| compound | symmetry | functional | remark | result |
|---|---|---|---|---|
| La₂Pd₃AuSb₄ | P4̄m2 | r²SCAN | - | colour parameter L* 78; color coordinate a* -2; b* 3; chroma C* 3 |
| V₈Pt | I4/mmm | r²SCAN | - | V 3d electron count per atom (filled states) 4.0; mean energy of the filled vanadium 3d states measured from the Fermi level -1.45 eV; Pt 5d electron count per atom (filled states) 8.8; mean energy of the filled platinum 5d states measured from the Fermi level -4.69 eV |
| HfVAl₂ | I4/mmm | HSE06 | without LO-TO splitting | maximum zone-center phonon frequency (no LO-TO splitting) 322 cm-1 |
| CuAgAl2 | P4/mmm | r²SCAN | - | Im ε_inter at ħω = 0.5 eV 68; Im ε_inter at ħω = 0.75 eV 89; Im ε_inter at ħω = 1 eV 53; Im ε_inter at ħω = 1.25 eV 33; Im ε_inter at ħω = 1.5 eV 24; Im ε_inter at ħω = 2 eV 16 |